First-principles data

monoclinic HfO8Ta2Zn (C2/c) | a learned potential, harmonic, on a structure that the potential relaxed and DFT didn't | ratio of the lowest phonon gap's upper edge to its lower (1 if there is no gap) by a learned potential 1 | zero-point energy by a learned potential 69.1 meV per atom | vibrational entropy at 298 K by a learned potential 233 J/(mol K)
rhombohedral Ca2Rh3Ti (R-3m) | PBEsol+DMFT | electronic heat capacity coefficient γ 12.522 mJ/(mol K²)
orthorhombic Ba3Ga9Pd2 (Immm) | DFT (r2SCAN) | energy above hull 74 meV/atom | cohesive energy 3.37 eV/atom | states at Fermi level 0.38 per eV per atom | unenhanced Sommerfeld coefficient 12.5 mJ/(mol K²) | density 6.49 g/cm³
trigonal Ga2NiRh3 (P-3m1), +1.5% [0001]/[11-20] shear strain | PBEsol+DMFT | electronic heat capacity coefficient γ 26.838 mJ/(mol K²)